Ag3Sn with Fe on 4 of 18 Ag sites and Zn on 1 of 6 Sn sites
functional: r2SCAN
remark: it fails the test of stability
volume change on forming from the elements: -4.49 %
heat of formation: 0.0993 eV/atom
energy above competing phases: 0.11 eV/atom

doubly substituted NiGa (Ni → Co at 3 of 10 Ni sites, Ga → Sn at 4 of 10 Ga sites)
functional: r2SCAN
remark: it fails the test of stability
volume change on forming from the elements: -16.37 %
heat of formation: -0.1307 eV/atom
energy above competing phases: 0.1686 eV/atom

CuAl with 2 of 10 Al atoms replaced by Zn
functional: r2SCAN
volume change on forming from the elements: 0.350 %
heat of formation: -0.226 eV/atom
energy above competing phases: -0.0073 eV/atom

Cu10Sb3 with In on 2 of 6 Sb sites
functional: r2SCAN
volume change on forming from the elements: -10.6 %
heat of formation: 0.0519 eV/atom
energy above competing phases: 0.090 eV/atom